DFT results

Crystal  Space group  Case  Theory  Result
HfTi5  Immm, no. 71  -  r2SCAN  average net Bader charge per Hf atom -0.35 e
Ta2WMo2Si3  Ibam  -  r2SCAN  imaginary dielectric function ε_2 (interband only) at 3 eV 17; imaginary dielectric function ε_2 (interband only) at 5 eV 12
AmI2  P21/c, no. 14  -  r2SCAN+rVV10  hole eff. mass (b direction) 13 mₑ; effective hole mass 4° away from the [10−1] direction 13 mₑ; effective hole mass 7° away from the [101] direction 22 mₑ
TlNbI3BrCl2 (121) surface  P1, no. 1  -  r2SCAN+rVV10  γ_surf 0.1 J/m2
NaBC4O8  Cmcm, no. 63  at T = 300 K  r2SCAN  lattice contribution to the thermal conductivity 1.5 W m⁻¹ K⁻¹; lattice heat diffusivity 0.77 mm²/s; C_V per unit volume 1.97 MJ/(m³ K)
GdAu  Cmcm  (110) surface, ending in Au over Gd  r2SCAN  sphere-integrated magnetic moment of the topmost gadolinium atoms 7.18 μ_B
pyrochlore-type Sc2Si2O7  -  Ce at the Sc position  r2SCAN with HSE06 band edges  N_unpaired (q = +1) 0.00; N_unpaired (q = 0) 1
Hf4Se3Te5  -  sheet, +0.75% biaxial strain in its plane  PET-MAD-S 1.6 (machine-learned potential)  strain energy 0.969 meV per atom; mean in-plane stress (σ_xx + σ_yy)/2 (negative in compression) 0.460 N/m